Computed values

1. vanadium pentoxide (V2O5) (Cmcm), H interstitial defect (H_i), assuming phase equilibrium with the bulk decomposition products: r2SCAN+rVV10 with HSE06 band edges (remark: further charges may be stable) defect formation enthalpy with the Fermi energy at midgap 0.07 eV
2. HoTaO4 (C2/c), N on O's site, site 8f at 0.24 0.47 0.21, in the growth that favours it most: r2SCAN with HSE06 band edges defect formation enthalpy with the Fermi energy at midgap 1.42 eV
3. Cu2ZrTe3 (C2/m), missing Zr atom (v_Zr), under the most favorable growth conditions for the defect: r2SCAN+rVV10 with HSE06 band edges defect formation enthalpy with the Fermi energy at midgap 1.25 eV
4. TiSn7O16 (Immm), Sn on the Ti site (Sn_Ti), under the most favorable growth conditions for the defect: r2SCAN with HSE06 band edges (remark: Its formation energy is below zero at every Fermi level, so either the crystal takes up this defect in bulk, or a competing phase that would limit it isn't listed) defect formation enthalpy with the Fermi energy at midgap -0.29 eV
5. GaSe (P-6m2), I on Se's site, site 2g at 0 0 0.35, in the growth that favours it most: r2SCAN+rVV10 with HSE06 band edges defect formation enthalpy with the Fermi energy at midgap 1.42 eV
6. SrCa3Hf4O12 (Pm), missing O atom (v_O), 1b lattice site, (x, y, z) = (0.09, 0.5, 0.49), growth limit where this defect forms most easily: r2SCAN with HSE06 band edges (remark: further charges may be stable) defect formation enthalpy with the Fermi energy at midgap -0.88 eV
7. CaZn2As2 (P-3m1), missing As atom (v_As), under the most favorable growth conditions for the defect: r2SCAN with HSE06 band edges defect formation enthalpy with the Fermi energy at midgap 2.18 eV
8. calcium tungstate (CaWO4) (I4_1/a), substitutional Cl on the O site (Cl_O), under the most favorable growth conditions for the defect: r2SCAN with HSE06 band edges (remark: further charges may be stable) defect formation enthalpy with the Fermi energy at midgap 1.47 eV